Computed values

crystal; symmetry; method; result
Zn2HgSe3; C2, monoclinic; PET-OMat-S (machine-learned potential); volume of the unit cell (Z = 2) 282.6 Å³
Hf3Pt5; Pbam; PET-OMAD-S (machine-learned potential); unit cell volume (Z = 2) 273.7 Å³
In2ZnPt; P6_3/mmc, hexagonal; PET-OMAD-S (machine-learned potential); cell volume V (Z = 2) 151.6 Å³
Cu2DyGdO2S2; P4mm, tetragonal; DFT (r2SCAN); "unit cell volume 122.0 Å³; number of atoms in the cell 8"
BeMg2Cl6; P-31m, trigonal; r²SCAN+rVV10; "unit-cell volume 185.5 Å³; number of atoms in the cell 9; volume per atom 20.61 Å³"
AlAuLiCa; Cmc2_1, orthorhombic; DFT-PBEsol; unit cell volume (Z = 4) 331.2 Å³
MgGeB2O6; C2/c, monoclinic; DFT (r2SCAN); unit cell volume (40 atoms) 322.4 Å³
CaCu5-type SrCu5; P6/mmm; DFT (r2SCAN); "conventional cell volume 94.51 Å³; number of formula units Z 1"